First-principles data

Compound; Symmetry; Case; Functional; Remark; Result
palladium selenide PdSe; P42/mbc, No. 135; -; rev-vdW-DF2; -; calculated minimum direct band gap 0.28 eV
α-HgI2; P42/nmc, No. 137; -; HSE06 + spin-orbit coupling; -; intrinsic conductivity normalised by the relaxation time τ at 900 K 8.1e-05 ×10¹⁸ per Ω m s
Cd2SeS; Pna21, No. 33; temperature: 600, bands: hse06, carriers: electrons, doping: 19; perturbation theory (r2SCAN); -; ε∞ (AMSET input) 5.9
PbI2/MgAl2Se4 vdW heterojunction; -; -; r2SCAN+rVV10 with HSE06 band edges; this method failed a lab check: barrier for holes; valence-band offset (MgAl2Se4 minus PbI2) 1.428 eV
intermetallic HfAuGa; F-43m, No. 216; -; r2SCAN; -; calculated band gap 0.70 eV
BaP3; C2/m; -; PBEsol; -; volume per atom 23.8 Å³ per atom
intermetallic CuAg; P6/mmm, No. 191; -; PET-OMat-S (machine-learned potential); without LO-TO splitting; highest-frequency Γ mode without LO–TO splitting 235 cm^-1
lead tin chloride Pb3SnCl8; C2, No. 5; recoil-free γ-ray resonance absorption by tin-119; r2SCAN+rVV10; -; "δ(Sn) relative to CaSnO3 or SnO2 3.99 mm/s; electric quadrupole splitting at the tin nucleus -0.72 mm/s; electric field gradient Vzz at Sn 7.55 ×10²¹ V/m²; asymmetry parameter η of the Sn EFG tensor 0.97"
intermetallic La3Ni3Al; Cmcm, No. 63; -; r2SCAN; -; "nearest-neighbour bond length d(Ni–Al) 2.45 Å; nearest-neighbour Ni–Ni distance 2.63 Å; nearest-neighbour bond length d(La–Ni) 2.88 Å"
NiC2O4; P21/c, No. 14; -; r2SCAN+U; -; volume per atom 9.8 Å³ per atom
C12H12N10NiO4S2; P-1, No. 2; -; r2SCAN+rVV10; -; "effective density of states in the valence band at room temperature 6.8e+20 cm^-3; separation of the two highest valence bands in the VBM spin channel 0.00 eV; energy offset to the valence-band maximum of the other spin channel 0.10 eV"
W2Te3Se; Pm, No. 6; -; HSE06; -; calculated band gap with SOC 0.00 eV
Sc2WRh9; P4/mmm; -; r2SCAN; -; "DOS at EF with SOC 0.88 per eV per atom; cohesive energy per atom with spin-orbit coupling (SOC) 5.77 eV/atom"
Co2TiO4; Imma; -; r2SCAN+U shifted to the HSE06 gap; -; "calculated E_onset − Eg 0.83 eV; direct-transition absorption onset at α = 10 × 10⁴ cm⁻¹ 3.45 eV; linear absorption coefficient (direct transitions, 589 nm) 0.00 per μm; ideal solar cell efficiency for a 0.5 μm thick absorber with direct absorption only 3.8 %"
In3GaPAs3; Cm, No. 8; -; HSEsol; -; calculated Eg (direct) 0.539 eV
anti-rutile Ti2N; -; neutral titanium vacancy (V_Ti), Ti-rich; r2SCAN; -; formation energy 3.82 eV